Formula & Space group & Case & Method & E$_f$(q = +1, E$_F$ = E$_{VBM}$) [eV] & E$_f$(q = 0, E$_F$ = E$_{VBM}$) [eV] & E$_f$(q = -1, E$_F$ = E$_{VBM}$) [eV] \\
\hline
tetragonal ordered CdSn$_{0.5}$Si$_{0.5}$P$_2$ & #82 & Cd-site In (In$_\text{Cd}$), 2a site, fractional coordinates 0, 0, 0, growth limit where the defect forms most readily & r2SCAN with HSE06 band edges & -0.85 & 1.09 & 3.31 \\